Computed values

Within r²SCAN+rVV10, orthorhombic TiSi(110) deposited on X$_1$-La$_2$SiO$_5$(10$\bar{1}$) (remark: this method failed a lab check: work of separation) is found to have an ideal work of separation of 1.38 J/m^2.